DFT results

compound; space group; system; theory; remark; result
TiV3O9; Cc, No. 9; -; r2SCAN+U; -; "effective density of valence states at 300 K 3.7e+20 per cm³; distance to the next valence band of its spin 0.00 eV; distance to the valence top of the other spin 2.25 eV"
Cs2AlP3O10; P21/c; at 300 K; r2SCAN; -; "median speed (heat carriers along the worst direction) 1.3 km/s; median lifetime (heat carriers along the worst direction) 7.8 ps"
SrLa2Te4; I-42d, No. 122; -; r2SCAN+rVV10; -; volume 33.0 Å³/atom
F-43m CuCl(110) on I-42d CuGaS2(110); -; -; HSE06; this method missed its lab check; "valence offset (film less substrate) 0.14 eV; conduction offset (film less substrate) 0.31 eV"
TiTa2Nb; Fm-3m; -; r2SCAN; -; "reflectance (450 nm) 47 %; reflectance (550 nm) 43 %; reflectance (633 nm) 49 %; reflectance (650 nm) 53 %"
CaAg2PdF6; C2/m, No. 12; -; r2SCAN; -; density 5.42 g/cm³
ZrIrBi; F-43m, No. 216; -; r2SCAN shifted to the HSE06 gap; -; "refractive index at long wavelengths 4.07; electronic permittivity 16.6; refractive index at 589 nm 4.78; onset of direct absorption at 1 per μm 0.96 eV; theoretical onset above band gap 0.05 eV; onset of direct absorption at 10 per μm 2.02 eV"
Ga0.733Ru0.267As; F-43m, No. 216; random solid solution; r2SCAN; -; energy of formation -0.22 eV/atom
V6MnGa; Pm-3; -; r2SCAN; -; "mean Bader charge (V) 0.37 e; mean Bader charge (Mn) -1.04 e; mean Bader charge (Ga) -1.19 e"
Y8As3Te4Se; R-3m; Lu substituting for Y (next to 3 As and 3 Te), 1 in 16; r2SCAN+SOC; -; density of states within about 0.4 eV of the Fermi level 0.378 states/eV per atom
AgSc5Te8; F-43m; -; r2SCAN+rVV10; -; "vibrational free energy (50 K) 23 meV/atom; vibrational free energy (100 K) 16 meV/atom; vibrational free energy (200 K) -10 meV/atom; vibrational free energy (298 K) -48 meV/atom; vibrational free energy (600 K) -207 meV/atom; vibrational free energy (1000 K) -478 meV/atom"
KGe3As3; Pnma, No. 62; -; r2SCAN+rVV10; -; "rms displacement along one axis at 298 K (K) 0.168 Å; rms displacement along one axis at 298 K (Ge) 0.114 Å; rms displacement along one axis at 298 K (As) 0.112 Å"